Formula	Symmetry	Theory	Result
rhombohedral strontium iridium oxide (Sr$_4$IrO$_6$)	R$\bar{3}$c, rhombohedral	r²SCAN	m$_e$* (DOS) 4.8 m_e; effective density of states for electrons at T = 300 K 2.6e+20 cm^-3; energy separation to the next conduction band of the same spin 0.00 eV; separation between the spin-up and spin-down conduction band minima 2.57 eV; m$_h$* 2.3 m_e; DOS effective mass m*$_{DOS}$ (holes) 2.5 m_e
monoclinic potassium tin fluoride (KSnF$_5$)	C2/c, monoclinic	r²SCAN	m$_e$* (DOS) 0.82 m_e; effective density of states for electrons at T = 300 K 1.8e+19 cm^-3; ΔE to next CB 2.05 eV; m$_h$* 37 m_e; DOS effective mass m*$_{DOS}$ (holes) 21 m_e; hole effective density of states (Nv) at 300 K 2.3e+21 cm^-3
trigonal InSiTe$_3$	P$\bar{3}$1m, trigonal	r²SCAN+rVV10	m$_e$* (DOS) 0.96 m_e; effective density of states for electrons at T = 300 K 2.3e+19 cm^-3; ΔE to next CB 0.00 eV; m$_h$* 0.45 m_e; DOS effective mass m*$_{DOS}$ (holes) 0.77 m_e; hole effective density of states (Nv) at 300 K 1.7e+19 cm^-3
C9H14N4O3	Pc	r²SCAN+rVV10	m$_e$* (DOS) 5.1 m_e; effective density of states for electrons at T = 300 K 2.9e+20 cm^-3; ΔE to next CB 0.00 eV; m$_h$* 4.5 m_e; DOS effective mass m*$_{DOS}$ (holes) 8.3 m_e; hole effective density of states (Nv) at 300 K 6e+20 cm^-3
K5CuP2	R-3m	r²SCAN+rVV10	m$_e$* (DOS) 0.28 m_e; effective density of states for electrons at T = 300 K 3.7e+18 cm^-3; ΔE to next CB 1.40 eV; m$_h$* 3.8 m_e; DOS effective mass m*$_{DOS}$ (holes) 13 m_e; hole effective density of states (Nv) at 300 K 1.2e+21 cm^-3
C9H21O4P	P63	r²SCAN+rVV10	m$_e$* (DOS) 8.0 m_e; effective density of states for electrons at T = 300 K 5.7e+20 cm^-3; ΔE to next CB 0.27 eV; m$_h$* 5.0 m_e; DOS effective mass m*$_{DOS}$ (holes) 10 m_e; hole effective density of states (Nv) at 300 K 8.1e+20 cm^-3
monoclinic UAg2LiCl8	P2/m	r²SCAN+rVV10	m$_e$* (DOS) 16 m_e; effective density of states for electrons at T = 300 K 1.7e+21 cm^-3; energy separation to the next conduction band of the same spin 0.00 eV; m$_h$* 8.5 m_e; DOS effective mass m*$_{DOS}$ (holes) 8.0 m_e; hole effective density of states (Nv) at 300 K 5.6e+20 cm^-3
tetragonal francium lithium manganese sulfide (FrLiMnS$_2$)	I$\bar{4}$m2, tetragonal	r²SCAN+rVV10	m$_e$* (DOS) 2.7 m_e; effective density of states for electrons at T = 300 K 1.1e+20 cm^-3; energy separation to the next conduction band of the same spin 0.01 eV; m$_h$* 1.5 m_e; DOS effective mass m*$_{DOS}$ (holes) 1.3 m_e; hole effective density of states (Nv) at 300 K 3.9e+19 cm^-3
Cs3TaTe2S2	Fmm2	r²SCAN+rVV10	m$_e$* (DOS) 1.1 m_e; effective density of states for electrons at T = 300 K 3e+19 cm^-3; ΔE to next CB 0.20 eV; m$_h$* 1.9 m_e; DOS effective mass m*$_{DOS}$ (holes) 4.0 m_e; hole effective density of states (Nv) at 300 K 2e+20 cm^-3
monoclinic CaEu(CN$_2$)Br$_2$	Cm, monoclinic	r²SCAN	m$_e$* (DOS) 1.8 m_e; effective density of states for electrons at T = 300 K 5.9e+19 cm^-3; energy separation to the next conduction band of the same spin 0.12 eV; separation between the spin-up and spin-down conduction band minima 0.27 eV; DOS effective mass m*$_{DOS}$ (holes) 18 m_e; hole effective density of states (Nv) at 300 K 2e+21 cm^-3
monoclinic cesium yttrium actinium oxide (Cs$_3$YAc$_2$O$_6$)	C2/m, monoclinic	r²SCAN	m$_e$* (DOS) 1.0 m_e; effective density of states for electrons at T = 300 K 2.7e+19 cm^-3; ΔE to next CB 0.99 eV; m$_h$* 2.9 m_e; DOS effective mass m*$_{DOS}$ (holes) 9.6 m_e; hole effective density of states (Nv) at 300 K 7.5e+20 cm^-3
monoclinic Nb$_{12}$O$_{29}$(SeO$_4$)	C2, monoclinic	r²SCAN	m$_e$* (DOS) 1.8 m_e; effective density of states for electrons at T = 300 K 5.9e+19 cm^-3; ΔE to next CB 0.11 eV; m$_h$* 8.5 m_e; DOS effective mass m*$_{DOS}$ (holes) 7.8 m_e; hole effective density of states (Nv) at 300 K 5.5e+20 cm^-3
tetragonal lithium zinc nickel fluoride (LiZnNiF$_6$)	P4$_2$nm, tetragonal	r²SCAN+U	m$_e$* (DOS) 2.1 m_e; effective density of states for electrons at T = 300 K 7.8e+19 cm^-3; energy separation to the next conduction band of the same spin 0.00 eV; separation between the spin-up and spin-down conduction band minima 1.74 eV; m$_h$* 3.9 m_e; DOS effective mass m*$_{DOS}$ (holes) 9.8 m_e
tetragonal mercury manganese gallium sulfide (HgMnGa$_4$S$_8$)	P$\bar{4}$, tetragonal	r²SCAN	m$_e$* (DOS) 0.28 m_e; effective density of states for electrons at T = 300 K 3.7e+18 cm^-3; energy separation to the next conduction band of the same spin 0.64 eV; m$_h$* 6.3 m_e; DOS effective mass m*$_{DOS}$ (holes) 8.0 m_e; hole effective density of states (Nv) at 300 K 5.7e+20 cm^-3
orthorhombic potassium iron chloride (KFeCl$_4$)	Pnna, orthorhombic	r²SCAN+U+rVV10	m$_e$* (DOS) 32 m_e; effective density of states for electrons at T = 300 K 4.5e+21 cm^-3; energy separation to the next conduction band of the same spin 0.00 eV; m$_h$* 13 m_e; DOS effective mass m*$_{DOS}$ (holes) 9.8 m_e; hole effective density of states (Nv) at 300 K 7.7e+20 cm^-3
Y2MgSe4	I-42d	r²SCAN	m$_e$* (DOS) 1.9 m_e; effective density of states for electrons at T = 300 K 6.5e+19 cm^-3; ΔE to next CB 0.15 eV; m$_h$* 0.75 m_e; DOS effective mass m*$_{DOS}$ (holes) 0.72 m_e; hole effective density of states (Nv) at 300 K 1.5e+19 cm^-3